Calculated properties

HfTaTiO₆ (space group #44) / DFT-PBEsol (remark: another spin order may be lower) / total spin moment per formula unit: 1.00 μB
LaFe4Sb12 (space group Im-3) / r²SCAN0 (remark: in its own antiferromagnetic order) / net magnetisation: 0.00 μB per formula unit
NbW₄ (space group #87) / DFT-r2SCAN / net moment: 0.00 μB/formula unit
vanadium diselenide (VSe₂) (space group #62) / DFT-PBEsol (remark: another spin order may be lower) / total magnetic moment: 0.96 μB/formula unit